{"compound": "β-Al0.75In0.25GaO3/β-Al0.75In0.5Ga0.75O3 on β-Al0.75In0.5Ga0.75O3(−201)", "method": "a dielectric-dependent hybrid + spin-orbit coupling", "remark": "this method failed a lab check: barrier for holes", "hole barrier from the first layer into the second [eV]": -0.160}
{"compound": "CaZrO3/KNbO3 heterostructure, strained to CaZrO3 (001)", "method": "a dielectric-dependent hybrid + spin-orbit coupling", "hole barrier from the first layer into the second [eV]": -0.548, "theoretical first layer's gap [eV]": 6.155, "theoretical second layer's gap [eV]": 2.868}
{"compound": "GaSb/AlAs0.25Sb0.75 on GaSb(001)", "method": "HSE06 + spin-orbit coupling", "hole barrier from the first layer into the second [eV]": 0.542, "theoretical first layer's gap [eV]": 0.589, "theoretical second layer's gap [eV]": 1.38}
{"compound": "ZnO/Mg0.0625Zn0.9375O on GaN(10−10)", "method": "HSE06 + spin-orbit coupling", "remark": "this method failed a lab check: barrier for holes", "hole barrier from the first layer into the second [eV]": 0.0511}
{"compound": "Hg0.25Mg0.75S0.875Te0.125/GaSb0.5As0.5 heterostructure, strained to InP (110)", "method": "HSE06 + spin-orbit coupling", "hole barrier from the first layer into the second [eV]": -1.51, "theoretical first layer's gap [eV]": 2.18, "theoretical second layer's gap [eV]": 0.726}
{"compound": "Ge/Si0.4375Ge0.46875Sn0.09375 heterostructure, strained to Ge (001)", "method": "HSE06 + spin-orbit coupling", "hole barrier from the first layer into the second [eV]": 0.243, "theoretical first layer's gap [eV]": 0.716, "theoretical second layer's gap [eV]": 0.820}
{"compound": "In0.0625Al0.0625Ga0.875N/In0.1875Al0.4375Ga0.375N on Mg0.0625Zn0.9375O(0001)", "method": "HSE06 + spin-orbit coupling", "remark": "this method failed a lab check: barrier for holes", "hole barrier from the first layer into the second [eV]": 0.097}